First-principles data

DFT-PBEsol gives Al2BP2As (I-4m2, tetragonal) a cell volume (Z = 2) of 215.6 Å³.